Simulation summary

Compound & Space group & Theory & Result \\
\hline
Ti3W3CN5 & P3m1 & LDA & cell volume V 115.1 Å³; number of formula units Z 1 \\
stishovite (SiO2) & P42/mnm & WC & unit cell volume (Z = 2) 47.72 Å³ \\
LiYNiSn & No. 216 & WC & unit cell volume (16 atoms) 272.2 Å³ \\
MoPt4 & I4/mmm & PET-OMAD-S (machine-learned potential) & unit-cell volume (Z = 2) 149.7 Å³; volume per atom 14.97 Å³ \\
AgErS₂ & No. 166 & CHGNet 0.3.0 (machine-learned potential) & unit cell volume (hexagonal axes, Z = 3) 256.7 Å³ \\
K₂PtTe₃O₁₂ & No. 166 & r²SCAN & unit cell volume (hexagonal axes, 54 atoms) 766.8 Å³ \\
SiAs₂Te₄ & No. 166 & optB86b-vdW & volume of the unit cell (hexagonal axes) 562.8 Å³; number of formula units Z 3 \\
L12 ScPd₃ & - & PBE & unit-cell volume 64.42 Å³; number of formula units Z 1 \\
wurtzite cadmium selenide & - & PBE+D3 & cell volume (Z = 2) 114.8 Å³ \\
GaAl₂Sb₃ & No. 156 & WC & cell volume (6 atoms) 176.9 Å³ \\
Fe5Co2Ni & I4/mmm & PET-OMat-S (machine-learned potential) & unit cell volume 184.3 Å³; number of formula units Z 2 \\
Ti₂CSb & No. 194 & PET-OMat-S (machine-learned potential) & volume of the conventional unit cell 120.8 Å³; number of atoms in the cell 8 \\
Co₂NiPt & No. 63 & r²SCAN & volume of the unit cell 385.0 Å³; number of atoms in the cell 32 \\
HfPd₂ & No. 69 & WC & cell volume (Z = 4) 197.7 Å³; volume per atom 16.48 Å³ \\
K₂HfF₄BrCl & No. 8 & PBEsol & volume of the unit cell 390.1 Å³; number of atoms in the cell 18; volume per atom 21.67 Å³ \\
body-centered cubic vanadium & - & PBE & unit cell volume 26.90 Å³; number of atoms in the cell 2; volume per atom 13.45 Å³ \\
HfFeCo & No. 74 & r²SCAN & conventional cell volume (Z = 4) 168.8 Å³ \\
Sc2Hf3ZrZn6 & I4mm & r²SCAN & conventional cell volume 431.8 Å³; number of formula units Z 2 \\
LaPtN & No. 123 & r²SCAN & cell volume (Z = 1) 54.75 Å³; volume per atom 18.25 Å³ \\
GdNiGa₄ & No. 63 & r²SCAN & cell volume V (24 atoms) 407.3 Å³ \\
diphosphorus pentoxide & No. 11 & r2SCAN+rVV10 & cell volume V (Z = 2) 164.6 Å³; volume per atom 11.76 Å³ \\
CaV₃O₈ & No. 11 & r2SCAN+U & unit cell volume 301.4 Å³; number of atoms in the cell 24; volume per atom 12.56 Å³ \\
Na₂I₃BrF₂ & No. 107 & r²SCAN & unit-cell volume 463.8 Å³; number of formula units Z 2 \\
YRhZnSi & P4/nmm & r²SCAN & unit cell volume 156.6 Å³; number of atoms in the cell 8 \\